compound & functional & volume of the unit cell [Å³] & number of atoms in the cell \\
\hline
half-Heusler YbPdBi & r2SCAN+rVV10 & 295.6 & 12 \\